First-principles data

* YScAlN3 [P3m1]: r2SCAN meta-GGA cell volume (Z = 1) 68.53 Å³
* Sc7Zr2S11 [P-1]: r2SCAN+rVV10 unit cell volume 378.2 Å³, number of formula units Z 1
* MgZnCdO3 [Cm]: SevenNet-l3i5 (machine-learned potential) volume of the unit cell (Z = 4) 329.7 Å³
* Ti6RhIn [Pm-3]: r2SCAN meta-GGA cell volume V (Z = 1) 134.8 Å³